According to r²SCAN+rVV10, FrSeH [I4/m] has a hull distance of 0.0 meV atom⁻¹, a crystallographic density Dx of 5.74 g/cm3 and a spin-orbit-corrected formation energy per atom of -0.848 eV/atom.
At the r²SCAN+U level, orthorhombic PrCrO3 (praseodymium chromite) [Pnma] (remark: 4f levels left out) shows a hull distance of 0.0 meV atom⁻¹, a crystallographic density Dx of 6.85 g/cm3 and a net non-4f magnetic moment of 0.00 μB per formula unit. As measured, PrCrO3 (Pnma) has a density of 6.949 g/cm³ (perovskite, from unit-cell volume).
According to r²SCAN+rVV10, SbNS [P21/c] has a hull distance of 90 meV atom⁻¹, an E_coh of 3.66 eV/atom, a crystallographic density Dx of 3.06 g/cm3 and a spin-orbit-corrected formation energy per atom of -0.100 eV/atom.
According to r2SCAN meta-GGA, monoclinic Na5 O4 Rh1 [C2/m] has a hull distance of 27 meV atom⁻¹, an E_coh of 3.55 eV/atom and a crystallographic density Dx of 3.30 g/cm3.
According to r²SCAN+rVV10, triclinic Ca1 S5 Sn2 [P-1] has a hull distance of 95 meV atom⁻¹, an E_coh of 3.98 eV/atom, a crystallographic density Dx of 3.76 g/cm3 and a spin-orbit-corrected formation energy per atom of -0.913 eV/atom.
At the r²SCAN+rVV10 level, CsCl-type cesium iodide shows a hull distance of 0.0 meV atom⁻¹, an E_coh of 2.92 eV/atom, a crystallographic density Dx of 4.62 g/cm3 and a spin-orbit-corrected formation energy per atom of -1.789 eV/atom. In the lab, CsI (Pm-3m) shows a cohesive energy of 128.3 kcal/mol (298 K), a density of 4.52 g/cm³ (CsCl structure, 295 K) and a formation enthalpy of -346.4 kJ/mol (cubic, 298 K).
According to r2SCAN meta-GGA, Ra2CmOsO6 [Fm-3m] has a hull distance of 0.0 meV atom⁻¹, an E_coh of 5.79 eV/atom, a crystallographic density Dx of 10.42 g/cm3, a total magnetic moment of 4 μB per formula unit and a spin-orbit-corrected formation energy per atom of -2.597 eV/atom.
At the r2SCAN meta-GGA level, monoclinic Bi2 Na3 S6 Y1 [C2/m] shows a hull distance of 0.0 meV atom⁻¹, an E_coh of 3.77 eV/atom, a crystallographic density Dx of 4.52 g/cm3 and a spin-orbit-corrected formation energy per atom of -1.239 eV/atom.
According to r²SCAN+rVV10, orthorhombic Ca2 Cl7 Tl3 [Cmmm] has a hull distance of 81 meV atom⁻¹, an E_coh of 3.67 eV/atom, a crystallographic density Dx of 4.47 g/cm3 and a spin-orbit-corrected formation energy per atom of -1.898 eV/atom.
According to r2SCAN meta-GGA, rhombohedral Ac3 K4 O8 Y1 [R-3m] has a hull distance of 30 meV atom⁻¹, an E_coh of 5.36 eV/atom, a crystallographic density Dx of 5.73 g/cm3 and a spin-orbit-corrected formation energy per atom of -2.806 eV/atom.
According to r2SCAN meta-GGA, Ra2ScNpO6 [Fm-3m] has a hull distance of 0.0 meV atom⁻¹, an E_coh of 6.24 eV/atom, a crystallographic density Dx of 8.75 g/cm3 and a spin-orbit-corrected formation energy per atom of -3.422 eV/atom.
According to r2SCAN meta-GGA, trigonal K3 La1 O6 Sb2 [P-3m1] has a hull distance of 0.0 meV atom⁻¹, an E_coh of 4.53 eV/atom, a crystallographic density Dx of 4.12 g/cm3 and a spin-orbit-corrected formation energy per atom of -2.140 eV/atom.